Simulation summary

Crystal, Space group, Method, Result
RuIr3, "I4/mmm, no. 139", DFT-PBEsol, cell volume (Z = 2) 110.8 Å³; volume per atom 13.86 Å³
dimagnesium silicate (Mg2SiO4), "Fd-3m, no. 227", optB88-vdW, cell volume 540.9 Å³; number of formula units Z 8; volume per atom 9.660 Å³
strontium hafnium selenide (SrHfSe3), "I4/mcm, no. 140", MACE-MPA-0 (machine-learned potential), cell volume 544.3 Å³; number of atoms in the cell 20
Ca4PdAu3, "I4/mmm, no. 139", DFT-r2SCAN, cell volume 367.8 Å³; number of atoms in the cell 16
Ba2FeUO6, "Fm-3m, no. 225", r2SCAN+U, cell volume (Z = 4) 588.0 Å³
MgAg2GeSe4, "C2, no. 5", DFT-r2SCAN, cell volume (Z = 2) 412.6 Å³; volume per atom 25.79 Å³
LiBeAsO4, "I-4, no. 82", DFT-r2SCAN, cell volume (Z = 2) 148.4 Å³
wurtzite InAs, P63mc, CHGNet 0.3.0 (machine-learned potential), cell volume 118.9 Å³; number of atoms in the cell 4; volume per atom 29.73 Å³
PtAu, P63/mmc, DFT-r2SCAN, cell volume 65.36 Å³; number of atoms in the cell 4; volume per atom 16.34 Å³
ScNpO4, "Cmmm, no. 65", DFT-r2SCAN, cell volume (Z = 2) 159.1 Å³
Ba2CuS3, "Immm, no. 71", DFT (LDA), cell volume (Z = 2) 301.1 Å³
RbBeVO4, F-43m, DFT-r2SCAN, cell volume (28 atoms) 448.8 Å³
MoWS3, "Pm, no. 6", SOGGA11, cell volume 161.0 Å³; number of atoms in the cell 10; volume per atom 16.10 Å³
InAl2BP4, "P3m1, no. 156", DFT-PBEsol, cell volume 154.9 Å³; number of formula units Z 1; volume per atom 19.36 Å³
tetragonal spinel lithium zinc niobate, -, PBE0, cell volume 309.4 Å³; number of formula units Z 4; volume per atom 11.05 Å³
Co4InSn2Sb, "I4/mmm, no. 139", DFT-PBEsol, cell volume 266.2 Å³; number of atoms in the cell 16; volume per atom 16.64 Å³
Mo5B2As, "I4/mcm, no. 140", r2SCAN+rVV10, cell volume (Z = 4) 407.7 Å³; volume per atom 12.74 Å³
BaPd6Si4, P-6m2, DFT-r2SCAN, cell volume (Z = 1) 178.5 Å³
Li2TaNbO6, R3, DFT-PBE, "cell volume (hexagonal axes, 30 atoms) 344.9 Å³; volume per atom 11.50 Å³"
nchwaningite (Mn2SiO3(OH)2·H2O), -, r2SCAN+U+rVV10, cell volume (52 atoms) 484.1 Å³; volume per atom 9.310 Å³
Cu2CdSiSe2Te2, "Fmm2, no. 42", DFT-PBEsol, cell volume (Z = 4) 787.3 Å³
monoclinic hafnium dioxide, "P21/c, no. 14", MS2, cell volume 136.9 Å³; number of formula units Z 4; volume per atom 11.41 Å³
BaScSb, "I4/mmm, no. 139", r2SCAN+rVV10, cell volume (Z = 4) 391.6 Å³; volume per atom 32.63 Å³
Rh2ZrS5, "P-1, no. 2", r2SCAN+rVV10, cell volume (80 atoms) 1480 Å³
Pt2Ag4Au3, "P-1, no. 2", DFT-r2SCAN, cell volume (Z = 1) 151.1 Å³
CaInN, "P4/nmm, no. 129", r2SCAN+rVV10, cell volume (Z = 2) 108.1 Å³
Zn2SSe, R3m, DFT-PBEsol, cell volume (hexagonal axes) 249.1 Å³; number of formula units Z 3; volume per atom 20.76 Å³
Al3B5, R-3m, DFT-r2SCAN, "cell volume (hexagonal axes, Z = 6) 431.0 Å³"
PbSi5, "P21/m, no. 11", PET-OMat-S (machine-learned potential), cell volume (12 atoms) 278.9 Å³; volume per atom 23.25 Å³
clathrate-I Ba4Au3Ge20, -, r2SCAN+D4, cell volume (Z = 2) 1260 Å³
GdPtGa2, "Cmcm, no. 63", DFT-r2SCAN, cell volume 297.8 Å³; number of formula units Z 4; volume per atom 18.61 Å³
MgHfIr2, "Fm-3m, no. 225", r2SCAN-L, cell volume 257.7 Å³; number of formula units Z 4; volume per atom 16.11 Å³